DFT results

Calculations on NdMgGa (P-62m) with r²SCAN yield a unit cell volume (9 atoms) of 217.8 Å³.
With GGA-PBE, we obtain for CsMgI3 (P63/mmc) a unit cell volume of 437.0 Å³ and a number of atoms in the cell of 10.